At the DFT (PBEsol) level, GaZr₂C (R3m) shows a θD from the mean sound velocity of 472.0 K.

According to r²SCAN+rVV10, RaTl₂Br₈ (C2/m) has a n(Tl 6s) per atom summed over filled states of 1.2, a centroid of the occupied Tl 6s PDOS (E_VBM = 0) of -5.79 eV, a n(Tl 6p) per atom summed over filled states of 1.4, a n(Br 4p) per atom summed over filled states of 5.4 and a centroid of the occupied Br 4p PDOS (E_VBM = 0) of -1.21 eV.

According to HSE06 + spin-orbit coupling, electrons in AgSbF6 (Ia-3) has a 900 K Seebeck coefficient when doped to 1e+18 carriers per cubic centimeter of -561 μV K⁻¹, a 900 K Seebeck coefficient when doped to 1e+19 carriers per cubic centimeter of -364 μV K⁻¹ and a 900 K Seebeck coefficient when doped to 1e+20 carriers per cubic centimeter of -178 μV K⁻¹.

At the r²SCAN+U level, NbCrCa₂O₆ (P2₁/c) shows an electron effective mass along b of 0.65 m₀, a conduction-band effective mass along a of 0.83 m₀ and an effective electron mass along c* of 3.1 m₀.

According to DFT (r2SCAN), ScPdSi (Pnma) has a Pd–Si nearest-neighbor distance of 2.45 Å and a Sc–Si nearest-neighbor distance of 2.86 Å.

According to DFT (r2SCAN), Ru₄Sr₄O₁₁ (Pm) has a Ru–O nearest-neighbor distance of 1.96 Å and a Sr–O nearest-neighbor distance of 2.48 Å.

At the HSE06+D3 level, tin disulfide (I4̄2d) shows an atomic volume of 25.8 Å³ per atom.

At the r²SCAN+D3(BJ) level, Sn₅SSe₅Te₄ (P3m1) (biaxially strained by +1% in the (0001) plane) shows an electronic density of states near the Fermi level (within about 0.4 eV) of 0.223 states/eV per atom, a ΔE vs. the undeformed cell of 1.505 meV per atom and an average in-plane stress (tensile positive) of 0.933 GPa.